r2SCAN+rVV10 gives MgBe$_3$Te$_4$ (P$\bar{4}$m2, tetragonal) a G-modulus of 28 GPa and a Young's modulus (Y) of 73 GPa.
HSE06 + spin-orbit coupling predicts that 1T-HfS2 (P-3m1) has a S$_{undoped}$(900 K) of -179 μV K⁻¹.
r²SCAN gives the (31$\bar{1}$) surface plane of Fe$_{13}$Co$_2$ (C2/m, monoclinic) a γ$_{surf}$ of 2.6 J/m^2.
GGA-PBEsol predicts that Cu$_6$Zn$_2$N (Fm$\bar{3}$m, cubic) has a bulk modulus of 154 GPa.
r2SCAN+rVV10 predicts that C$_8$H$_{20}$Br$_2$N$_2$ (P2$_1$/c, monoclinic) has an energy above the ground-state hull of 132 meV per atom, a cohesive energy E$_c$ of 3.99 eV/atom and a density of 1.87 g/cm³.
r2SCAN+rVV10 predicts that Pm-3m RuAl(100) on Fmmm Rb2P3(111) has a minimum atom–atom distance between film and substrate of 2.23 Å and an interface dipole of 2.74 eV.
HSE gives C14H9F3N3 (P-1) a calculated band gap E$_g$ of 1.6 eV.
PET-OMat-S (machine-learned potential) predicts that Ti$_2$V$_2$C$_3$ (R$\bar{3}$m, rhombohedral) has a lowest q = 0 optical phonon frequency ν$_{opt}$ (minus sign if imaginary) of 117.0 cm⁻¹.
r2SCAN+U gives Y$_2$CoF$_8$ (C2/m, monoclinic) a bulk modulus of 89 GPa.
r²SCAN predicts that Mg$_3$SnS$_4$ (P4/mmm, tetragonal) (+3.6% [100]/[001] shear strain) (remark: without LO-TO splitting) has an ω$_{max}$(Γ) of 317 cm⁻¹.
HSE predicts that Ti substituting for Ru in RuH (Fm-3m) (1 in 16) has a density of states N(E) averaged over approximately E$_F$ ± 0.4 eV of 0.427 states/eV per atom.
MS0 predicts that SrTa$_2$O$_6$ (strontium metatantalate) (P$\bar{3}$1m, trigonal) (under biaxial strain of +2.4% in the (10$\bar{1}$0) plane) (remark: doubtful) has an average electron effective mass of 1.76 m0.
r²SCAN gives HfZr3Co2 (Fmm2) an elastic constant C$_{44}$ of 11.6 GPa, an elastic constant C$_{55}$ of 34.8 GPa and an elastic constant C$_{66}$ of 35.4 GPa.
r²SCAN gives BaSrPtO$_3$ (C2/m, monoclinic) an isochoric specific heat capacity (298 K) of 0.277 J/g·K.
r²SCAN gives the (010) surface of Rb2UO2Cl4·2H2O (P-1) (ending in Cl over H, from the bulk band edges) a surface electron affinity χ of 4.7 eV.
r²SCAN predicts that NaHgSbSe4 (I-4) (on the lattice of NaHgSbS4) has a lowest q = 0 optical phonon frequency ν$_{opt}$ (minus sign if imaginary) of 29.38 cm⁻¹, an average high-frequency dielectric constant of 6.314 and a directionally averaged long-wavelength refractive index of 2.513.
HSE predicts that K$_3$CdIn$_3$Br$_8$ (R$\bar{3}$m, rhombohedral) has a calculated band gap E$_g$ of 3.5 eV.
r²SCAN gives the (01$\bar{1}$1) surface plane of TiCrAs$_2$ (P$\bar{3}$m1, trigonal) (top layer Cr, then 2 As) a mean of the two principal surface stresses (tension positive) of -0.2 N/m.
r²SCAN predicts that YVRh$_2$Sb$_2$ (Pmn2$_1$, orthorhombic) has a Sb 5s electron count per atom (filled states) of 1.5, an antimony 5s band centre (filled states only, valence band top at zero) of -9.88 eV, a Sb 5p electron count per atom (filled states) of 3.6 and an antimony 5p band centre (filled states only, valence band top at zero) of -3.21 eV.
HSE predicts that Sc$_4$Zr$_3$O$_{12}$ (scandium zirconate) (P$\bar{1}$, triclinic) has a lattice thermal conductivity along the a axis at 300 K from the Boltzmann transport equation with HSE06 of 3.24 W/mK, a b-axis lattice thermal conductivity at 300 K (HSE06, phonon BTE) of 3.52 W/mK, a lattice thermal conductivity along the c axis at 300 K (BTE, HSE06) of 3.35 W/mK, a phonon MFP at 50% of cumulative κ$_L$ at 300 K from the HSE06 Boltzmann transport equation of 39.4 nm, a HSE06-BTE average κ$_{lat}$ at 300 K with no isotope scattering of 3.45 W/mK and a 4ph share of the total scattering rate of heat-carrying phonons at 300 K (HSE06 phonon BTE) of 15.0 %.
r2SCAN+rVV10 predicts that Ti$_2$AlN (10$\bar{1}$0) [P6$_3$/mmc] grown on PtCoO$_2$ (01$\bar{1}$2) [R$\bar{3}$m] has a work of separation W$_{sep}$ of 2.32 J/m^2, a minimum atom–atom distance between film and substrate of 1.96 Å and an interfacial contact potential of -0.976 eV.
r2SCAN with independent particles and G0W0's gap, where absorption reaches 1 per μm predicts that MgBO$_2$F (Pbca, orthorhombic) (gap: G0W0, wavelength: 150, thickness: 500) (remark: by direct transitions alone, 0.37 eV above the indirect gap) has a photon energy at which the absorption coefficient reaches 1 μm⁻¹ of 11.15 eV.
HSE predicts that Mg$_3$Zn$_3$S$_2$Se$_4$ (Cm, monoclinic) (remark: doubtful) has a hole effective mass (harmonic mean over directions) of 0.489 m0.
r2SCAN+rVV10 gives Sr$_2$Mg$_2$Sb$_3$ (C2/m, monoclinic) an n-type DOS effective mass of 0.76 m0, an effective DOS N$_c$ (T = 300 K) of 1.7e+19 per cm³, an energy separation between the two lowest conduction bands of 0.60 eV, an effective mass of holes of 0.44 m0, a DOS effective mass m*$_{DOS}$ (holes) of 0.95 m0 and a hole effective density of states (Nv) at 300 K of 2.3e+19 per cm³.